Calculated properties

crystal	space group	functional	result
tetragonal DyRu₂P₂	I4/mmm, No. 139	hybrid DFT (HSE06)	unit cell volume 153.3 Å³; number of formula units Z 2
Sc2CdS4	Fd-3m	revTPSS	cell volume (56 atoms) 1257 Å³
Ga2Al3As5	R3m	DFT (r2SCAN)	cell volume (hexagonal axes) 685.1 Å³; number of formula units Z 3; volume per atom 22.84 Å³
monoclinic K₂I₃Br	C2/m, No. 12	hybrid DFT (HSE06)	volume of the unit cell 633.4 Å³; number of formula units Z 2